Simulation summary

BaPt(AsO₄)₂ (space group No. 147); r²SCAN with spin–orbit coupling; r2SCAN band gap with spin-orbit coupling 2.85 eV